Computed values

DFT-PBEsol predicts that the (101) surface of Ti3FeRh2 [P4/mmm] (5.6 Å film) has a γ_surf of 2.53 J/m^2.
DFT-r2SCAN predicts that the (101) tetragonal NiSmSrO₄ surface [I4mm] has a γ_surf of 1.27 J/m^2.